crystal  symmetry  case  theory  strain normal to the (0001) plane [%]
LaAuO2  R-3m  (0001) biaxial strain, ε = +0.5%  DFT-HSE06  -0.360
PdCu2Te6  P-31m  (0001) biaxial strain, ε = +1%  DFT-r2SCAN  -0.953
In2AlP2As  P3m1  (0001) biaxial strain, ε = -0.8%  DFT-HSE06  0.436
CdGaSbTe  R3m  (0001) biaxial strain, ε = +0.75%  DFT-r2SCAN  -0.417